DFT results

| Compound | Space group | Functional | Remark | Result |
|---|---|---|---|---|
| CuGeAsTe | R3m, no. 160 | LDA | - | unit cell volume (hexagonal axes) 286.2 Å³; number of atoms in the cell 12 |
| Cd4S2SeTe | C2/m, no. 12 | PBEsol | - | unit cell volume 354.1 Å³; number of atoms in the cell 16 |
| MgCd2SeTe2 | P3m1 | r²SCAN | - | cell volume V 194.4 Å³; number of formula units Z 1 |
| In4AuAgYb2 | Amm2, no. 38 | r2SCAN+SOC | - | volume of the conventional unit cell (16 atoms) 370.1 Å³ |
| La2BiI2 | P-3m1 | r²SCAN | - | unit cell volume 209.5 Å³; number of formula units Z 1 |
| AlAg2Eu2 | Immm, no. 71 | HSE06 | - | conventional cell volume (Z = 2) 268.5 Å³ |
| Cd3Fe4Ge | P4/mmm, no. 123 | r²SCAN | doubtful: it relaxed to a cell whose proportions differ from the given one's by over 8% | unit cell volume (Z = 1) 123.7 Å³ |
| Al2SiO2N2 | Pm, no. 6 | r²SCAN | - | unit cell volume 153.3 Å³; number of formula units Z 2 |
| AlIn4As5 | Cm, no. 8 | PET-OMat-S (machine-learned potential) | - | unit cell volume 565.4 Å³; number of formula units Z 2 |
| B7AlN8 | P3m1, no. 156 | r²SCAN | - | cell volume V 102.9 Å³; number of atoms in the cell 16 |
| Sc6Rh5Ge | Immm | r²SCAN | - | unit cell volume (Z = 2) 406.6 Å³; volume per atom 16.94 Å³ |
| RhSr3C3P2N | Pm, no. 6 | SevenNet-l3i5 (machine-learned potential) | - | cell volume V 460.6 Å³; number of formula units Z 2 |
| ZrSe | P4/nmm, no. 129 | r²SCAN | - | unit cell volume (Z = 2) 83.52 Å³; volume per atom 20.88 Å³ |
| ordered ZnS0.8Se0.2 | R3m, no. 160 | PBEsol | - | conventional cell volume (hexagonal axes, 30 atoms) 595.0 Å³ |
| GeTiO3 | R-3 | MACE-MPA-0 (machine-learned potential) | - | unit cell volume (hexagonal axes, Z = 6) 440.1 Å³ |
| spinel magnesium gallium oxide | - | r2SCAN+rVV10 | - | unit cell volume 577.9 Å³; number of atoms in the cell 56; volume per atom 10.32 Å³ |